When Zr$_{2}$CoNiGe$_{2}$ (space group Pmc2$_{1}$) (SL with (m, n) = (1, 1)) is calculated with r²SCAN, the crystallographic density D$_{x}$ is 7.982 g/cc, the mean nearest-neighbour (NN) spacing is 2.514 Å, the cell length a is 3.880 Å, the unit cell dimension b is 7.274 Å, the c lattice constant is 6.564 Å and the mean bond length at the Co site for 4-fold coordination is 2.424 Å. We ran r2SCAN+U on ZnNiGeO$_{4}$ (space group Cmcm) and found that its Ni NQCC (absolute value) is 10.5 MHz, its frequency of the uppermost Ni NQR line is 5.27 MHz, its zz component of the Ge electric-field-gradient tensor in its principal axis system is 4.59 ×10²¹ V/m², its η of the EFG at Ge is 0.04, its Ge NQCC (absolute value) is 21.8 MHz and its frequency of the uppermost Ge NQR line is 3.62 MHz. We ran r2SCAN+U+rVV10 and HSE06 on VMoO5 (space group Cm) (remark: signs depend on the cell's orientation) and found that its piezoelectric coefficient d$_{31}$ is 3.7 pC/N, its piezoelectric coefficient d$_{32}$ is 2.0 pC/N, its piezoelectric coefficient d$_{33}$ is -10.2 pC/N and its piezoelectric coefficient d$_{35}$ is -1.5 pC/N. When CaNi$_{2}$Sn$_{2}$ (space group I4/mmm) is calculated with r²SCAN, the zz component of the Ca electric-field-gradient tensor in its principal axis system is -0.67 ×10²¹ V/m², the η of the EFG at Ca is 0.00, the Ca NQCC (absolute value) is 0.661 MHz, the frequency of the uppermost Ca NQR line is 0.142 MHz, the zz component of the Ni electric-field-gradient tensor in its principal axis system is -0.07 ×10²¹ V/m² and the η of the EFG at Ni is 0.00. When Cu$_{6}$CmO$_{8}$Cl (space group Fm$\bar{3}$m) is calculated with r²SCAN, the net magnetisation is 7 μB per formula unit, the μ_0M_s is 0.41 T and the spin polarisation P(E$_{F}$) is 89 %. When Sc$_{2}$OsZn (space group P4/mmm) is calculated with r²SCAN, the formation enthalpy is -0.50 eV atom⁻¹. We ran r2SCAN+D3(BJ)-ATM on the (110) surface of Pt2Pd (space group I4/mmm) (5.9 Å film) and found that its surface energy γ is 2.23 J/m2. We ran r2SCAN+U on ZnFe$_{5}$O$_{8}$ (space group I$\bar{4}$m2) and found that its energy above hull (E$_{hull}$) is 8 meV/atom and its crystallographic density D$_{x}$ is 5.16 g/cc. We ran r2SCAN+U on YbV(AsO4)2 (space group C2/m) and found that its number of 5d electrons per ytterbium atom in filled states is 1.0, its occupied Yb 5d band centre relative to E$_{F}$ is -4.82 eV, its number of 4f electrons per ytterbium atom in filled states is 13.2, its occupied Yb 4f band centre relative to E$_{F}$ is -1.72 eV, its number of 3d electrons per vanadium atom in filled states is 3.0 and its occupied V 3d band centre relative to E$_{F}$ is -2.68 eV. When LaY$_{2}$Au$_{2}$ (space group P4/mbm) is calculated with r²SCAN, the magnetic moment is 0.00 μB per atom. When Cd$_{2}$BiSbO$_{6}$ (space group R$\bar{3}$) is calculated with SevenNet-0 (machine-learned potential), the formation enthalpy is -1.26 eV atom⁻¹. We ran r²SCAN on BaSr2Ga2Sn2 (space group Immm) and found that its interband part of Im ε(ω) at a photon energy of 3 eV is 11 and its interband part of Im ε(ω) at a photon energy of 5 eV is 6.4. We ran r²SCAN on Ti$_{2}$Nb$_{3}$Al$_{4}$ (space group C2/m) and found that its density of electronic states at ε$_{F}$ is 0.52 per eV per atom. Measurements on BeTe (zinc blende, F-43m) find a band gap of 2.8 eV (300 K, indirect, optical reflection). When BeTe (space group Fm$\bar{3}$m) is calculated with HSE12, the computed E$_{gap}$ is 0.00 eV. We ran r²SCAN on Ca$_{3}$TaAs$_{3}$O (space group Pnma) and found that its zz component of the Ta electric-field-gradient tensor in its principal axis system is -11.9 ×10²¹ V/m², its η of the EFG at Ta is 0.88, its Ta NQCC (absolute value) is 910 MHz, its frequency of the uppermost Ta NQR line is 179 MHz, its zz component of the O electric-field-gradient tensor in its principal axis system is 0.136 ×10²¹ V/m² and its η of the EFG at O is 0.96. We ran r²SCAN on HfRuSb (space group F$\bar{4}$3m) and found that its interband part of Im ε(ω) at a photon energy of 3 eV is 22 and its interband part of Im ε(ω) at a photon energy of 5 eV is 16.